Calculated properties

Ba2TiTaO6 (Fm-3m) by PBEsol+DMFT => γel 11.66 mJ/(mol K²)
Co3NiS8 (C2/m) by PBEsol+DMFT => γel 17.93 mJ/(mol K²)
RuIrCu (P4/nmm), (0 0 1) surface, film thickness 10.8 Å by PBEsol+DMFT => γel 8.397 mJ/(mol K²)
TiZnGa (P63/mmc) by PBEsol+DMFT => γel 3.651 mJ/(mol K²)
CrV3O10 (P-4m2) by r2SCAN+U+rVV10 => E_above_hull 84 meV per atom, N(EF) 0.22 per eV per atom, band value of the electronic specific heat coefficient 7.1 mJ/(mol K²), density 3.53 g/cm^3
Ba2As2O7 (P-1) by a learned potential, harmonic, on a structure that the potential relaxed and DFT didn't => upper edge divided by lower edge of the lowest-frequency gap in the phonon spectrum computed with a machine-learning force field (1 without a gap) 1.08, ZPE (MLIP) 67.4 meV per atom, S_vib (298 K, MLIP) 261 J/(mol K)
Sc3NiB7 (Cmcm) by r²SCAN => E_above_hull 62 meV per atom, cohesive energy Ec 6.19 eV atom⁻¹, N(EF) 0.30 per eV per atom, band value of the electronic specific heat coefficient 7.9 mJ/(mol K²), density 4.15 g/cm^3
MoOBr2 (C2/m), (100) biaxial strain, ε∥ = +3.6%, ε⊥ = 0 by PBEsol+DMFT => γel 6.684 mJ/(mol K²)